First-principles data

Calculations on LaInZnTeSe2 in Pm with PBEsol yield a volume of the conventional unit cell of 363.3 Å³ and a number of atoms in the cell of 12.

Calculations on HfMoZr2Se8 (hafnium molybdenum zirconium selenide) in C2/m, No. 12 with rev-vdW-DF2 yield a unit-cell volume (Z = 2) of 561.9 Å³.

With r²SCAN, we obtain for Ga6NP2As3 in P3m1, No. 156 a unit cell volume of 239.4 Å³ and a number of atoms in the cell of 12.

With r²SCAN, we obtain for NpCoGe2 (neptunium cobalt germanide) in Cmcm, No. 63 a cell volume V of 285.0 Å³ and a number of atoms in the cell of 16.

With rev-vdW-DF2, we obtain for W3MoS8 (tungsten molybdenum sulfide) in P-6m2, No. 187 a unit cell volume (12 atoms) of 216.0 Å³.

Calculations on NbVSn2O8 (niobium vanadium tin oxide) in Immm, No. 71 with LDA yield a cell volume of 275.2 Å³ and a number of formula units Z of 2.

Calculations on Pt5Ag intermetallic in Cmmm, No. 65 with r²SCAN yield a cell volume of 186.2 Å³ and a number of formula units Z of 2.

With r²SCAN, we obtain for SrLaScHfO6 in Pc, No. 7 a volume of the unit cell (20 atoms) of 269.8 Å³.

Calculations on CdMnS2 in C2/m with PBE yield a cell volume V (Z = 2) of 153.6 Å³ and a volume per atom of 19.19 Å³.

With PBEsol, we obtain for Na6SbBi in P-6m2, No. 187 a unit-cell volume (8 atoms) of 236.9 Å³ and a volume per atom of 29.61 Å³.

With GFN1-xTB (tight binding), we obtain for beta-Sn in I4_1/amd, No. 141 a cell volume V (4 atoms) of 88.84 Å³.

With PBEsol, we obtain for CsCl-type YTl a volume of the unit cell (Z = 1) of 52.16 Å³.